According to r²SCAN+rVV10, ZrW$_2$O$_8$ in C2/m has a root-mean-square displacement of Zr along one axis at 298 K of 0.092 Å, a root-mean-square displacement of W along one axis at 298 K of 0.087 Å and a root-mean-square displacement of O along one axis at 298 K of 0.115 Å.
At the r²SCAN level, Ca$_2$MgF$_6$ in P4$_2$/mnm shows a root-mean-square displacement of Ca along one axis at 298 K of 0.100 Å, a root-mean-square displacement of Mg along one axis at 298 K of 0.088 Å and a root-mean-square displacement of F along one axis at 298 K of 0.123 Å.
At the r²SCAN+U level, Sr$_2$NiRhO$_6$ in I4/m shows a root-mean-square displacement of Sr along one axis at 298 K of 0.089 Å, a root-mean-square displacement of Ni along one axis at 298 K of 0.066 Å, a root-mean-square displacement of Rh along one axis at 298 K of 0.058 Å and a root-mean-square displacement of O along one axis at 298 K of 0.099 Å.
At the r²SCAN level, Cu$_3$Si in I4/mmm shows a root-mean-square displacement of Cu along one axis at 298 K of 0.083 Å and a root-mean-square displacement of Si along one axis at 298 K of 0.079 Å.
At the r²SCAN level, Sr$_2$AlO$_4$ in I4/mmm shows a root-mean-square displacement of Sr along one axis at 298 K of 0.075 Å, a root-mean-square displacement of Al along one axis at 298 K of 0.066 Å and a root-mean-square displacement of O along one axis at 298 K of 0.083 Å.
According to r²SCAN, La$_3$NiPd$_2$Sn$_3$ in P-62m has a root-mean-square displacement of La along one axis at 298 K of 0.085 Å, a root-mean-square displacement of Ni along one axis at 298 K of 0.100 Å, a root-mean-square displacement of Pd along one axis at 298 K of 0.104 Å and a root-mean-square displacement of Sn along one axis at 298 K of 0.084 Å.
At the r²SCAN level, Na$_2$MgGeO$_4$ in Pc shows a root-mean-square displacement of Na along one axis at 298 K of 0.115 Å, a root-mean-square displacement of Mg along one axis at 298 K of 0.086 Å, a root-mean-square displacement of Ge along one axis at 298 K of 0.077 Å and a root-mean-square displacement of O along one axis at 298 K of 0.100 Å.
At the r²SCAN level, potassium dawsonite (KAl(CO$_3$)(OH)$_2$) shows a root-mean-square displacement of K along one axis at 298 K of 0.142 Å, a root-mean-square displacement of Al along one axis at 298 K of 0.106 Å, a root-mean-square displacement of H along one axis at 298 K of 0.162 Å, a root-mean-square displacement of C along one axis at 298 K of 0.108 Å and a root-mean-square displacement of O along one axis at 298 K of 0.123 Å.
At the r²SCAN+U level, NiPtHfO$_6$ in P4$_2$nm shows a root-mean-square displacement of Ni along one axis at 298 K of 0.064 Å, a root-mean-square displacement of Pt along one axis at 298 K of 0.055 Å, a root-mean-square displacement of Hf along one axis at 298 K of 0.071 Å and a root-mean-square displacement of O along one axis at 298 K of 0.080 Å.
At the r²SCAN level, Sr2P2S6 in P21/c shows a root-mean-square displacement of Sr along one axis at 298 K of 0.121 Å, a root-mean-square displacement of P along one axis at 298 K of 0.100 Å and a root-mean-square displacement of S along one axis at 298 K of 0.119 Å.
At the r²SCAN level, 4H-SiC shows a root-mean-square displacement of Si along one axis at 298 K of 0.049 Å and a root-mean-square displacement of C along one axis at 298 K of 0.054 Å.
At the r²SCAN level, BaPt$_4$As$_6$ in C2/c shows a root-mean-square displacement of Ba along one axis at 298 K of 0.095 Å, a root-mean-square displacement of Pt along one axis at 298 K of 0.065 Å and a root-mean-square displacement of As along one axis at 298 K of 0.066 Å.
According to r²SCAN, K2ThTeO6 in Fm-3m has a root-mean-square displacement of K along one axis at 298 K of 0.109 Å, a root-mean-square displacement of Th along one axis at 298 K of 0.055 Å, a root-mean-square displacement of Te along one axis at 298 K of 0.051 Å and a root-mean-square displacement of O along one axis at 298 K of 0.098 Å.
At the r²SCAN+rVV10 level, chalcopyrite CuInTe$_2$ shows a root-mean-square displacement of Cu along one axis at 298 K of 0.135 Å, a root-mean-square displacement of In along one axis at 298 K of 0.120 Å and a root-mean-square displacement of Te along one axis at 298 K of 0.111 Å.
At the r²SCAN level, chalcopyrite CuInSe2 in I-42d shows a root-mean-square displacement of Cu along one axis at 298 K of 0.137 Å, a root-mean-square displacement of In along one axis at 298 K of 0.111 Å and a root-mean-square displacement of Se along one axis at 298 K of 0.105 Å.
At the r²SCAN+U level, double perovskite Ca$_2$CrTaO$_6$ shows a root-mean-square displacement of Ca along one axis at 298 K of 0.080 Å, a root-mean-square displacement of Cr along one axis at 298 K of 0.052 Å, a root-mean-square displacement of Ta along one axis at 298 K of 0.051 Å and a root-mean-square displacement of O along one axis at 298 K of 0.076 Å.
According to r²SCAN, BaLa2In2O7 in P42/mnm has a root-mean-square displacement of Ba along one axis at 298 K of 0.096 Å, a root-mean-square displacement of La along one axis at 298 K of 0.073 Å, a root-mean-square displacement of In along one axis at 298 K of 0.065 Å and a root-mean-square displacement of O along one axis at 298 K of 0.100 Å.
According to r²SCAN, Si$_5$O(PO$_4$)$_6$ in R-3 has a root-mean-square displacement of Si along one axis at 298 K of 0.061 Å, a root-mean-square displacement of P along one axis at 298 K of 0.058 Å and a root-mean-square displacement of O along one axis at 298 K of 0.082 Å.
At the r²SCAN level, RbSr$_4$(BO$_3$)$_3$ in Ama2 shows a root-mean-square displacement of Rb along one axis at 298 K of 0.112 Å, a root-mean-square displacement of Sr along one axis at 298 K of 0.082 Å, a root-mean-square displacement of B along one axis at 298 K of 0.079 Å and a root-mean-square displacement of O along one axis at 298 K of 0.097 Å.
According to r²SCAN, LiUN2 in I41/amd has a root-mean-square displacement of Li along one axis at 298 K of 0.125 Å, a root-mean-square displacement of U along one axis at 298 K of 0.055 Å and a root-mean-square displacement of N along one axis at 298 K of 0.083 Å.
At the r²SCAN level, Ca$_2$NiN$_2$ in I4/mmm shows a root-mean-square displacement of Ca along one axis at 298 K of 0.078 Å, a root-mean-square displacement of Ni along one axis at 298 K of 0.078 Å and a root-mean-square displacement of N along one axis at 298 K of 0.083 Å.
At the r²SCAN level, GdInO$_3$ in Pnma shows a root-mean-square displacement of Gd along one axis at 298 K of 0.079 Å, a root-mean-square displacement of In along one axis at 298 K of 0.065 Å and a root-mean-square displacement of O along one axis at 298 K of 0.096 Å.
At the r²SCAN+U+rVV10 level, Mn$_2$PdO$_6$ in P-31m shows a root-mean-square displacement of Mn along one axis at 298 K of 0.068 Å, a root-mean-square displacement of Pd along one axis at 298 K of 0.064 Å and a root-mean-square displacement of O along one axis at 298 K of 0.077 Å.
At the r²SCAN level, CuGeON in Pmc2$_1$ shows a root-mean-square displacement of Cu along one axis at 298 K of 0.095 Å, a root-mean-square displacement of Ge along one axis at 298 K of 0.069 Å, a root-mean-square displacement of O along one axis at 298 K of 0.096 Å and a root-mean-square displacement of N along one axis at 298 K of 0.075 Å.